Simulation summary

| Crystal | Case | Method | Surface ionization potential [eV] |
|---|---|---|---|
| double perovskite Ba2CoMoO6 | (100)-oriented surface, terminated by a half-occupied layer of Ba, with O beneath, from the bulk band edges | r2SCAN+U | 3.41 |